Computed values

orthorhombic Pt-Pd-Co compound PtPdCo2 in Pmmm by EAM (force field) → volume of the conventional unit cell (4 atoms) 51.87 Å³
monoclinic hafnium vanadium nitride Hf3VN in C2/m by PBEsol → unit cell volume 332.6 Å³, number of atoms in the cell 20
Ti2Ir2Co2CdGa in P-4m2 by PET-OMat-S (machine-learned potential) → unit-cell volume (Z = 1) 114.5 Å³
AuO in I41/a by PET-OMat-S (machine-learned potential) → conventional cell volume (Z = 16) 472.2 Å³, volume per atom 14.76 Å³